Calculated properties

At the HSE06 + SOC level, a GaN/InAlN (6.25% In) heterostructure (substrate: GaN(0001)) (remark: this method failed a lab check: barrier for holes) shows a valence band offset of GaN with respect to In0.0625Al0.9375N of 0.517 eV.

At the DFT-r2SCAN level, a small electron polaron in MgTa2O6 (space group Pbcn) shows an energy gain upon self-trapping of 0.62 eV, a trap level below the conduction band edge of 1.66 eV, a lattice deformation energy of 1.04 eV and a barrier height for site-to-site hopping of 0.17 eV.

According to DFT-r2SCAN, LiYPdSi (space group F-43m) has a me* of 0.44 m_0.

According to DD-r2SCANH with spin-orbit coupling, Os4ZnGa6Si (space group P2) has a computed bandgap of 0.89 eV.

According to DFT-r2SCAN, Pt2In14Ga3O8F15 (space group R-3) has an effective hole mass parallel to the ab plane of 5.1 m_0.

According to DFT-HSE06, Ti2NbIn (space group Fm-3m) has a density of states within about 0.2 eV of the Fermi energy of 0.691 states/eV per atom and a Fermi-surface average of vF of 4.492 10⁵ m/s.

According to r2SCAN + SOC, Sr2In2O5 (space group C2/m) has a SOC-induced valence-band spin splitting of 0.00 meV, a linear spin-splitting coefficient for holes of 0.00 eV Å, a SOC-induced conduction-band spin splitting of 0.00 meV and a CB spin-splitting coefficient α of 0.00 eV Å.

At the DFT-HSE06 level, Ba3LaNb2O9 (space group P-3m1) shows a computed bandgap of 0.00 eV.